DFT results

hexagonal GaTi<sub>4</sub>C<sub>2</sub>Se in P-6m2, no. 187 was studied in HSEsol, where its DOS near E<sub>F</sub> (about ±0.2 eV) equals 0.188 states/eV per atom.
trigonal Ga<sub>2</sub>B<sub>2</sub>N<sub>3</sub>As in P3m1, no. 156 was studied in mBEEF, where its DOS near E<sub>F</sub> (about ±0.2 eV) equals 0.199 states/eV per atom.
Within PBEsol, Ba4Se3 in R-3m is found to have a DOS near E<sub>F</sub> (about ±0.2 eV) of 0.524 states/eV per atom, a Voigt–Reuss–Hill shear modulus of 10.50 GPa, an E<sub>VRH</sub> of 27.84 GPa, a C<sub>11</sub> of 44.90 GPa, a C<sub>12</sub> of 18.02 GPa and a C<sub>13</sub> of 17.55 GPa.
Within HSE06, ZrGa2-type Al<sub>2</sub>Ti (ε<sub>biax</sub> = +1.5% in the (100) plane) is found to have a DOS near E<sub>F</sub> (about ±0.2 eV) of 0.302 states/eV per atom, a strain energy per atom of 5.097 meV/atom and an average of the two in-plane principal stresses (tension taken as positive) of 3.441 GPa.
VFeNi2 in P4/mmm was studied in BEEF-vdW (remark: doubtful), where its DOS near E<sub>F</sub> (about ±0.2 eV) equals 0.836 states/eV per atom, its average band velocity magnitude at E<sub>F</sub> equals 1.968 10⁵ m/s, its spin polarisation of the electronic states near the Fermi level equals -92.24 % and its maximum local spin moment equals 1.913 Bohr magnetons.
hexagonal MoN in P6<sub>3</sub>/mmc, no. 194 (at a pressure of 1.5 GPa) was studied in r2SCAN, where its DOS near E<sub>F</sub> (about ±0.2 eV) equals 0.359 states/eV per atom.
tetragonal Al<sub>3</sub>CuNiIr in P4mm, no. 99 was studied in LDA, where its DOS near E<sub>F</sub> (about ±0.2 eV) equals 0.217 states/eV per atom.
Within OFR2, SrNi2As2 in I4/mmm is found to have a DOS near E<sub>F</sub> (about ±0.2 eV) of 0.626 states/eV per atom.
Within AM05, rhombohedral Sn<sub>3</sub>Si<sub>4</sub>C<sub>3</sub> in R3m, no. 160 is found to have a DOS near E<sub>F</sub> (about ±0.2 eV) of 0.194 states/eV per atom.
Within HSE06, the (010) surface of BaRu2Ge2 in Fddd (7.9 Å film) is found to have a DOS near E<sub>F</sub> (about ±0.2 eV) of 0.436 states/eV per atom.
orthorhombic Zn<sub>5</sub>Ag in Cmmm, no. 65 (ε<sub>biax</sub> = -2.4% in the (001) plane) was studied in PBEsol, where its DOS near E<sub>F</sub> (about ±0.2 eV) equals 0.297 states/eV per atom and its average of the two in-plane principal stresses (tension taken as positive) equals -3.062 GPa.
Ti2VAu in P4/mmm was studied in HSE06 (remark: doubtful: the average over energy may be far from the value at the Fermi level itself, and can even change the other way), where its DOS near E<sub>F</sub> (about ±0.2 eV) equals 0.814 states/eV per atom.
A (001) slab of Au<sub>5</sub>Pd<sub>4</sub> (approximately 12 Å thick, {100} in cubic notation, with copper replacing the outermost gold) was studied in HSE06, where its DOS near E<sub>F</sub> (about ±0.2 eV) equals 0.315 states/eV per atom.
tetragonal PtRh<sub>2</sub>W<sub>3</sub> in P4/mmm, no. 123 was studied in LDA, where its DOS near E<sub>F</sub> (about ±0.2 eV) equals 0.526 states/eV per atom.
Measurements on FeTe (P4/nmm) find an ordered moment of 2.3 μB (for Fe, approximate). Within MS2, cubic FeTe in Fm-3m, no. 225 (remark: not the ground state) is found to have a DOS near E<sub>F</sub> (about ±0.2 eV) of 2.302 states/eV per atom, an average band velocity magnitude at E<sub>F</sub> of 2.077 10⁵ m/s, a spin polarisation of the electronic states near the Fermi level of -80.33 % and a maximum local spin moment of 2.698 Bohr magnetons.
Within r2SCAN, MgGa3 in I4/mmm is found to have a DOS near E<sub>F</sub> (about ±0.2 eV) of 0.332 states/eV per atom, an average band velocity magnitude at E<sub>F</sub> of 13.32 10⁵ m/s, an unscreened plasma energy averaged over polarisation directions of 9.717 eV, an in-plane Drude plasma frequency of 9.691 eV, an intraband plasma frequency ω<sub>p</sub> (E ∥ c) of 9.770 eV and a direction-averaged resistivity scaling figure of merit (ρ<sub>0λ</sub>) of 7.524 10⁻¹⁶ Ω m².
Within HISS, trigonal CrTaSiC<sub>3</sub> in P3m1, no. 156 is found to have a DOS near E<sub>F</sub> (about ±0.2 eV) of 0.136 states/eV per atom, a spin polarisation of the electronic states near the Fermi level of 32.25 % and a maximum local spin moment of 2.563 Bohr magnetons.
RuB in P-6m2 was studied in WC, where its DOS near E<sub>F</sub> (about ±0.2 eV) equals 0.280 states/eV per atom and its average band velocity magnitude at E<sub>F</sub> equals 6.546 10⁵ m/s.
Ta7Cr in I4/mmm (on the lattice of V7Cr) was studied in PBEsol, where its DOS near E<sub>F</sub> (about ±0.2 eV) equals 0.836 states/eV per atom, its Voigt–Reuss–Hill shear modulus equals 126.8 GPa, its E<sub>VRH</sub> equals 353.5 GPa, its C<sub>11</sub> equals 715.5 GPa, its C<sub>12</sub> equals 476.4 GPa and its C<sub>13</sub> equals 465.9 GPa.
trigonal Y<sub>2</sub>LaNO<sub>2</sub> in P-3m1, no. 164 was studied in r2SCAN+SOC (remark: doubtful: the average over energy may be far from the value at the Fermi level itself, and can even change the other way), where its DOS near E<sub>F</sub> (about ±0.2 eV) equals 0.193 states/eV per atom.
The (110) surface of HfZrCoNi in Amm2 (5.0 Å film) was studied in HSE06, where its DOS near E<sub>F</sub> (about ±0.2 eV) equals 0.643 states/eV per atom.
Within r2SCAN, tetragonal Sn<sub>2</sub>NbTiAs<sub>2</sub> in P4mm, no. 99 is found to have a DOS near E<sub>F</sub> (about ±0.2 eV) of 0.296 states/eV per atom.
Heusler SnPd<sub>2</sub>Ti in Fm-3m, no. 225 was studied in SCAN, where its DOS near E<sub>F</sub> (about ±0.2 eV) equals 0.572 states/eV per atom and its average band velocity magnitude at E<sub>F</sub> equals 3.877 10⁵ m/s.
Within r2SCAN+SOC, the (010) facet of monoclinic InPt<sub>2</sub>Y in P2<sub>1</sub>/m, no. 11 (8.7 Å slab) is found to have a DOS near E<sub>F</sub> (about ±0.2 eV) of 0.448 states/eV per atom.